First-principles data

With r²SCAN, we obtain for TaFeB4 (P6/mmm) an energy above the convex hull of 133 meV/atom, a cohesive energy Ec of 6.59 eV per atom, an electronic density of states at the Fermi level N(EF) of 0.20 per eV per atom, a band-structure Sommerfeld coefficient γ_band of 2.82 mJ/(mol K²), a calculated density of 9.07 g/cm3 and a SOC-corrected formation energy of -0.356 eV per atom. With r²SCAN, we obtain for MnCoPtZn (F-43m) an energy above the convex hull of 71 meV/atom, a cohesive energy Ec of 4.14 eV per atom, an electronic density of states at the Fermi level N(EF) of 0.31 per eV per atom, a band-structure Sommerfeld coefficient γ_band of 2.92 mJ/(mol K²), a calculated density of 11.47 g/cm3 and a SOC-corrected formation energy of -0.357 eV per atom. With r²SCAN, we obtain for Pd6CuSn (P4/mmm) an energy above the convex hull of 42 meV/atom, a cohesive energy Ec of 4.22 eV per atom, an electronic density of states at the Fermi level N(EF) of 0.81 per eV per atom, a band-structure Sommerfeld coefficient γ_band of 15.20 mJ/(mol K²), a calculated density of 11.28 g/cm3 and a SOC-corrected formation energy of -0.251 eV per atom. Calculations on K8CaSe6 (I-42m) with r2SCAN+rVV10 yield an energy above the convex hull of 26 meV/atom, a cohesive energy Ec of 3.09 eV per atom, an electronic density of states at the Fermi level N(EF) of 0.28 per eV per atom, a band-structure Sommerfeld coefficient γ_band of 9.9 mJ/(mol K²) and a calculated density of 3.07 g/cm3. Calculations on Sc2Ru3Pt (R-3m) with PBEsol+DMFT yield an electronic specific heat coefficient Cel/T of 10.596 mJ/(mol K²). With PBEsol+DMFT, we obtain for L12 PtNi3 (+1.5% isotropic strain within the (001) plane) an electronic specific heat coefficient Cel/T of 42.92 mJ/(mol K²). With r²SCAN, we obtain for CaPd2Zn9 (I4_1/amd) an energy above the convex hull of 14 meV/atom, a cohesive energy Ec of 2.31 eV per atom, an electronic density of states at the Fermi level N(EF) of 0.44 per eV per atom, a band-structure Sommerfeld coefficient γ_band of 12.5 mJ/(mol K²) and a calculated density of 7.37 g/cm3. Calculations on Ce5Rh4 (Pnma) with r²SCAN yield an energy above the convex hull of 11 meV/atom, a cohesive energy Ec of 5.33 eV per atom, an electronic density of states at the Fermi level N(EF) of 1.56 per eV per atom, a band-structure Sommerfeld coefficient γ_band of 33.21 mJ/(mol K²) and a calculated density of 8.89 g/cm3. Measurements on it find a Sommerfeld coefficient of 450 mJ/(mol K²) (from above the ordering temperature). With r²SCAN, we obtain for Pa6C5H (C2/m) an energy above the convex hull of 0.0 meV/atom, a cohesive energy Ec of 7.10 eV per atom, an electronic density of states at the Fermi level N(EF) of 0.62 per eV per atom, a band-structure Sommerfeld coefficient γ_band of 17.4 mJ/(mol K²), a calculated density of 12.57 g/cm3 and a SOC-corrected formation energy of -0.588 eV per atom. With r2SCAN, harmonic, we obtain for Ti4AlC3 (P6_3/mmc) a harmonic vibrational entropy at 298 K from r2SCAN of 120.8 J/(mol K), a max. phonon frequency at q = 0 (r2SCAN, without NAC) of 700 cm^-1, a frequency of the leading phonon instability in r²SCAN (negative, 0 if no mode is unstable) of 0 cm^-1, a lowest Γ-point optical phonon frequency (r2SCAN, negative if imaginary) of 65 cm^-1, a mode-averaged phonon frequency ω_avg from the r2SCAN meta-GGA of 403 cm^-1 and a r2SCAN ZPE of 75.0 meV/atom. With r²SCAN, we obtain for Sc5RhCu4 (P4/mmm) an energy above the convex hull of 5 meV/atom, a cohesive energy Ec of 4.54 eV per atom, an electronic density of states at the Fermi level N(EF) of 0.61 per eV per atom, a band-structure Sommerfeld coefficient γ_band of 14.5 mJ/(mol K²) and a calculated density of 5.72 g/cm3. Calculations on Ca3LaTl4 (R-3m) with r²SCAN yield an energy above the convex hull of 1 meV/atom, a cohesive energy Ec of 2.85 eV per atom, an electronic density of states at the Fermi level N(EF) of 0.63 per eV per atom, a band-structure Sommerfeld coefficient γ_band of 11.92 mJ/(mol K²), a calculated density of 7.56 g/cm3 and a SOC-corrected formation energy of -0.595 eV per atom. With r2SCAN+rVV10, we obtain for BaAsS3 (Pna2_1) an energy above the convex hull of 100 meV/atom, a cohesive energy Ec of 3.99 eV per atom, an electronic density of states at the Fermi level N(EF) of 0.16 per eV per atom, a band-structure Sommerfeld coefficient γ_band of 1.90 mJ/(mol K²) and a calculated density of 3.90 g/cm3. Calculations on MoNiPd4 (P2/m) with r²SCAN yield an energy above the convex hull of 72 meV/atom, a cohesive energy Ec of 4.46 eV per atom, an electronic density of states at the Fermi level N(EF) of 0.83 per eV per atom, a band-structure Sommerfeld coefficient γ_band of 11.76 mJ/(mol K²) and a calculated density of 11.28 g/cm3. Calculations on Mg12In5Bi2 (C2/m) with r²SCAN yield an energy above the convex hull of 108 meV/atom, a cohesive energy Ec of 2.03 eV per atom, an electronic density of states at the Fermi level N(EF) of 0.39 per eV per atom, a band-structure Sommerfeld coefficient γ_band of 17.3 mJ/(mol K²), a calculated density of 4.60 g/cm3 and a SOC-corrected formation energy of -0.071 eV per atom. With r²SCAN, we obtain for Pt4Cu5Ge (P-1) an energy above the convex hull of 6 meV/atom, a cohesive energy Ec of 4.85 eV per atom, an electronic density of states at the Fermi level N(EF) of 0.28 per eV per atom, a band-structure Sommerfeld coefficient γ_band of 6.7 mJ/(mol K²), a calculated density of 14.56 g/cm3 and a SOC-corrected formation energy of -0.219 eV per atom. Calculations on amorphous (SnO2)0.8(HfO2)0.2 with r2SCAN+rVV10 (remark: a learned potential made the glass) yield a vibrational entropy S_vib at 300 K of 2.37 k_B per atom and a zero-point energy (ZPE) of 68.8 meV/atom. With PET-OMAD-S (machine-learned potential), we obtain for B2 ScRu (Pm-3m) a direction-averaged CLTE at 300 K of 8.918 ppm/°C, a mode-averaged Grüneisen parameter at T = 300 K of 1.542, an isobaric heat capacity at 300 K of 47.28 J/(mol K) and a standard entropy at 298.15 K of 61.94 J/(mol K). With r²SCAN, we obtain for Ta4MoC4 (I4/m) an energy above the convex hull of 0.0 meV/atom, a cohesive energy Ec of 8.17 eV per atom, an electronic density of states at the Fermi level N(EF) of 0.24 per eV per atom, a band-structure Sommerfeld coefficient γ_band of 5.04 mJ/(mol K²), a calculated density of 13.46 g/cm3 and a SOC-corrected formation energy of -0.620 eV per atom. With PET-OMAD-S (machine-learned potential), we obtain for Ca2AuPd (P4/mmm) a lowest optical-branch frequency at the BZ center (negative for an imaginary mode) of 24.10 cm^-1, a direction-averaged CLTE at 300 K of 19.86 ppm/°C, a mode-averaged Grüneisen parameter at T = 300 K of 1.869, an isobaric heat capacity at 300 K of 99.84 J/(mol K) and a standard entropy at 298.15 K of 179.72 J/(mol K). With r²SCAN, we obtain for La5Fe3Al2 (I2_13) an energy above the convex hull of 214 meV/atom, a cohesive energy Ec of 4.07 eV per atom, an electronic density of states at the Fermi level N(EF) of 0.78 per eV per atom, a band-structure Sommerfeld coefficient γ_band of 18.3 mJ/(mol K²) and a calculated density of 6.13 g/cm3. Calculations on TiV3Ru4 (Pmmm) with r²SCAN yield an energy above the convex hull of 26 meV/atom, a cohesive energy Ec of 5.92 eV per atom, an electronic density of states at the Fermi level N(EF) of 0.93 per eV per atom, a band-structure Sommerfeld coefficient γ_band of 17.60 mJ/(mol K²) and a calculated density of 9.18 g/cm3. Calculations on amorphous In20Te80 with r2SCAN+rVV10 (remark: a learned potential made the glass) yield a vibrational entropy S_vib at 300 K of 6.06 k_B per atom and a zero-point energy (ZPE) of 17.1 meV/atom. With PBEsol+DMFT, we obtain for the (10-10) surface of Ti5Co (P63/mmc) (9.4 Å film) an electronic specific heat coefficient Cel/T of 18.714 mJ/(mol K²). Calculations on Lu2NiO5 (C2/m) with PET-MAD, harmonic, at constant volume, on a structure that the potential relaxed and DFT didn't yield a harmonic vibrational heat capacity at T = 298 K using a machine-learning force field (MLFF) of 152.0 J/(mol K). With r²SCAN, we obtain for La4In (P2_1/c) an energy above the convex hull of 54 meV/atom, a cohesive energy Ec of 3.88 eV per atom, an electronic density of states at the Fermi level N(EF) of 1.08 per eV per atom, a band-structure Sommerfeld coefficient γ_band of 12.80 mJ/(mol K²) and a calculated density of 6.63 g/cm3. Calculations on RbCr3O8 (C2/m) with r2SCAN+U yield a vibrational contribution to the entropy at 50 K of 29 J/(mol K), a vibrational contribution to the entropy at 100 K of 79 J/(mol K), a vibrational contribution to the entropy at 200 K of 176 J/(mol K), a vibrational contribution to the entropy at 298 K of 254 J/(mol K), a vibrational contribution to the entropy at 600 K of 426 J/(mol K) and a vibrational contribution to the entropy at 1000 K of 569 J/(mol K). With PBEsol+DMFT, we obtain for Co4Fe3Ni (P-6m2) an electronic specific heat coefficient Cel/T of 108.96 mJ/(mol K²). With r²SCAN, we obtain for Sr8Al (I4/mmm) an energy above the convex hull of 105 meV/atom, a cohesive energy Ec of 1.95 eV per atom, an electronic density of states at the Fermi level N(EF) of 0.80 per eV per atom, a band-structure Sommerfeld coefficient γ_band of 17.01 mJ/(mol K²) and a calculated density of 2.80 g/cm3. With PBEsol+DMFT, we obtain for AuPd2Sn (P4/mmm) an electronic specific heat coefficient Cel/T of 5.336 mJ/(mol K²). Calculations on KYCu2O4 (P4/mmm) with r²SCAN yield a Cv(50 K) of 25.6 J/(mol K), a Cv(100 K) of 78.4 J/(mol K), a Cv(200 K) of 140.0 J/(mol K), a Cv(298 K) of 167.2 J/(mol K), a Cv(600 K) of 190.4 J/(mol K) and a Cv(1000 K) of 196.0 J/(mol K). With r²SCAN, we obtain for Li3Pa2US6 (C2/m) an energy above the convex hull of 56 meV/atom, a cohesive energy Ec of 5.10 eV per atom, an electronic density of states at the Fermi level N(EF) of 0.49 per eV per atom, a band-structure Sommerfeld coefficient γ_band of 14.0 mJ/(mol K²), a calculated density of 6.12 g/cm3 and a SOC-corrected formation energy of -1.702 eV per atom.